Calculated properties

Calculations on VNiRhGa (I-4m2) with r2SCAN + spin-orbit coupling yield an orbital moment per Rh atom (M ∥ c) of -0.003 μB, a m_orb(V) for M ∥ a of 0.003 μB and a m_orb(Rh) for M ∥ a of -0.005 μB.

With r2SCAN + spin-orbit coupling, we obtain for Cr2CoIr (P4/mmm) an orbital moment per Cr atom (M ∥ c) of -0.008 μB and an orbital moment per Co atom (M ∥ c) of 0.088 μB.

With r2SCAN + spin-orbit coupling, we obtain for gersdorffite-P213 (nickel arsenide sulfide) a m_orb(Ni) for M ∥ a of 0.017 μB.

Calculations on MoCr3Rh4 (I4/mmm) with r2SCAN + spin-orbit coupling yield an orbital moment per Rh atom (M ∥ c) of 0.005 μB, a m_orb(Mo) for M ∥ a of -0.021 μB and a m_orb(Rh) for M ∥ a of 0.004 μB.

With r2SCAN + spin-orbit coupling, we obtain for orthorhombic Ni10 Sr1 Zr1 (Pmmm, #47) a m_orb(Zr) for M ∥ a of -0.004 μB.

Calculations on tetragonal Fe1 Ir2 V1 (P4/mmm, #123) with r2SCAN + spin-orbit coupling yield an orbital moment per Fe atom (M ∥ c) of 0.064 μB.

With r2SCAN + spin-orbit coupling, we obtain for rhombohedral Fe2 Ga1 Ni2 (R-3m, #166) an orbital moment of Fe with magnetisation in the [0.02 −0.02 1] direction of 0.039 μB, an orbital moment of Ni with magnetisation in the [0.02 −0.02 1] direction of 0.040 μB, a Fe orbital moment for magnetization along [110] of 0.037 μB and a Ni orbital moment for magnetization along [110] of 0.040 μB.

Calculations on monoclinic Fe3 P4 Pd1 (Pm, #6) with r2SCAN + spin-orbit coupling yield a Pd orbital moment for magnetization along the b axis of 0.003 μB.

With r2SCAN + spin-orbit coupling, we obtain for tetragonal Al2 Ni1 Rh4 Zn1 (P4/mmm, #123) an orbital moment per Ni atom (M ∥ c) of 0.083 μB and a m_orb(Ni) for M ∥ a of 0.090 μB.

With r2SCAN + spin-orbit coupling, we obtain for rhombohedral Fe3 Mn1 Ta2 (R-3m, #166) an orbital moment per Fe atom (M ∥ c) of 0.045 μB and a m_orb(Fe) for M ∥ a of 0.058 μB.

With r2SCAN + spin-orbit coupling, we obtain for tetragonal Ru3 Sc1 V2 (P4/mmm, #123) an orbital moment per V atom (M ∥ c) of -0.003 μB and a m_orb(V) for M ∥ a of -0.001 μB.

With r2SCAN + spin-orbit coupling, we obtain for monoclinic Mn1 Te6 Ti2 (C2/m, #12) a Mn orbital moment for magnetization along the b axis of 0.060 μB and a Ti orbital moment for magnetization along the b axis of -0.003 μB.

With r2SCAN + spin-orbit coupling, we obtain for VNi2Pt (I4/mmm) a V orbital moment for magnetization along [1 −1 0] of -0.006 μB, a Pt orbital moment for magnetization along [1 −1 0] of -0.013 μB and an orbital moment per Pt atom (M ∥ c) of 0.001 μB.

Calculations on hexagonal Fe1 P1 Ti1 (P-62m, #189) with r2SCAN + spin-orbit coupling yield an orbital moment per Ti atom (M ∥ c) of 0.000 μB.

With r2SCAN + spin-orbit coupling, we obtain for Fe5As (Cmmm) an orbital moment per As atom (M ∥ c) of 0.004 μB.

Calculations on tetragonal Co2 Ni1 Zr1 (P4/mmm, #123) with r2SCAN + spin-orbit coupling yield an orbital moment per Co atom (M ∥ c) of 0.062 μB, a m_orb(Co) for M ∥ a of 0.051 μB and a m_orb(Ni) for M ∥ a of 0.006 μB.